Calculated properties

crystal; space group; method; result
TcTeS; F-43m; DFT-r2SCAN; "Re(ε) at 633 nm 13; absorptive part ε_2 of the complex permittivity for 633 nm light 17"
Mg4GaPb; P4/mmm; DFT (LDA); near-Fermi-level density of states (DOS, window half-width ≈ 0.4 eV) 0.332 states/eV per atom